[Boltzmann equation in r2SCAN+U] tetragonal strontium nickel molybdate: r2SCAN+U coherence fraction κC/(κP + κC) at 300 K = 16.54 %, mean phonon Γ/ω (r2SCAN+U, 300 K) = 3.5 %